Task: estimate the r2SCAN meta-GGA result for monoclinic Er2FeSi2 [C2/m, no. 12].
Answer: EFG tensor eigenvalue Vzz for Fe 3.19 ×10²¹ V/m² and Fe-site field-gradient asymmetry parameter 0.89

Q: What does r2SCAN meta-GGA give for trigonal Zn2Al7 [P-31m, no. 162]?
A: The shortest Zn–Al bond length is 2.79 Å and the NN Al–Al separation is 2.80 Å.